Simulation summary

monoclinic PbSe₃ (P2₁/m, no. 11)
functional: r2SCAN+rVV10
unit-cell volume (Z = 2): 236.2 Å³

tetragonal CaCo₂Ge₂ (I4/mmm, no. 139)
functional: PET-OMat-S (machine-learned potential)
volume of the conventional unit cell: 163.8 Å³
number of formula units Z: 2

tetragonal Sc₃Cu₂Zn (P4/mmm, no. 123)
functional: r2SCAN
cell volume V (Z = 1): 104.7 Å³

fergusonite LaNbO₄ (C2/c, no. 15)
functional: PBE+D3
unit-cell volume: 334.8 Å³
number of formula units Z: 4
volume per atom: 13.95 Å³

trigonal NiTi (P31m, no. 157)
functional: r2SCAN
volume of the conventional unit cell: 240.1 Å³
number of atoms in the cell: 18

cubic BaThF₆ (Fm-3m, no. 225)
functional: r2SCAN+D3(BJ)
conventional cell volume (Z = 4): 900.1 Å³

tetragonal SrPbTi₂O₆ (I-42m, no. 121)
functional: MACE-MPA-0 (machine-learned potential)
volume of the conventional unit cell: 248.3 Å³
number of formula units Z: 2

rhombohedral ScBi₂AlO₆ (R3, no. 146)
functional: MACE-MPA-0 (machine-learned potential)
conventional cell volume (hexagonal axes): 388.0 Å³
number of formula units Z: 3

HgCd2SSe2 (P1)
functional: PBEsol
remark: doubtful: it relaxed to a cell whose proportions differ from the given one's by over 8%
volume of the conventional unit cell: 162.9 Å³
number of formula units Z: 1

trigonal ordered HgSi₀.₂₅Ge₀.₇₅Te (P3m1, no. 156)
functional: PBEsol
volume of the unit cell: 304.2 Å³
number of atoms in the cell: 12

triclinic ZnHg₄S₄Se (P1, no. 1)
functional: PET-OMat-S (machine-learned potential)
volume of the conventional unit cell: 261.6 Å³
number of formula units Z: 1

trigonal Ti₃SeBr₇ (P3, no. 143)
functional: r2SCAN+U+rVV10
cell volume V: 297.3 Å³
number of formula units Z: 1
volume per atom: 27.03 Å³

tetragonal HfZr₂TiO₈ (I-4, no. 82)
functional: MACE-MPA-0+D3(BJ) (machine-learned potential)
unit-cell volume: 268.2 Å³
number of formula units Z: 2
volume per atom: 11.18 Å³

tetragonal SrSnHf₂O₆ (P4/mmm, no. 123)
functional: PBE+U
volume of the conventional unit cell (Z = 1): 141.7 Å³

tetragonal SnSi₅ (I-4m2, no. 119)
functional: r2SCAN
unit-cell volume (12 atoms): 267.1 Å³

T′-phase La₂CuO₄
functional: PBE
conventional cell volume: 207.5 Å³
number of atoms in the cell: 14